First-principles data

HgZnSe2 (#160) by PBEsol+U → cell volume (hexagonal axes) 303.9 Å³, number of atoms in the cell 12
Sn3Ge4C (#156) by PBEsol → unit cell volume (8 atoms) 190.3 Å³
Nb4Cr (#87) by PBEsol → volume of the unit cell (Z = 2) 162.7 Å³
Na3BO3 (sodium orthoborate) (#176) by r2SCAN → conventional cell volume 168.8 Å³, number of formula units Z 2